{"compound": "rhombohedral AlBiO3", "method": "PET-OMAD-S (machine-learned potential)", "mean linear thermal expansion coefficient at 300 K [10⁻⁶/K]": 5.860, "mean Grüneisen parameter at 300 K": 0.809, "heat capacity at constant pressure at 300 K [J/(mol K)]": 97.00, "entropy at 298.15 K [J/(mol K)]": 102.25}
{"compound": "L10 CuPd", "space_group": "P4/mmm, no. 123", "method": "PBEsol", "mean linear thermal expansion coefficient at 300 K [10⁻⁶/K]": 12.17, "mean Grüneisen parameter at 300 K": 2.191, "heat capacity at constant pressure at 300 K [J/(mol K)]": 49.34, "entropy at 298.15 K [J/(mol K)]": 69.76}
{"compound": "ScNi2Si2", "space_group": "Fmmm", "method": "PET-OMAD-S (machine-learned potential)", "mean linear thermal expansion coefficient at 300 K [10⁻⁶/K]": 10.51, "mean Grüneisen parameter at 300 K": 1.718, "heat capacity at constant pressure at 300 K [J/(mol K)]": 110.80, "entropy at 298.15 K [J/(mol K)]": 122.95}
{"compound": "VYO4", "space_group": "I4_1/amd, no. 141", "method": "PBEsol", "mean linear thermal expansion coefficient at 300 K [10⁻⁶/K]": 3.817, "mean Grüneisen parameter at 300 K": 0.665, "heat capacity at constant pressure at 300 K [J/(mol K)]": 111.78, "entropy at 298.15 K [J/(mol K)]": 115.50, "experimental value": "linear thermal expansion coefficient = 7.3 10⁻⁶/K, heat capacity = 115 J/(mol K) (zircon, 298 K)"}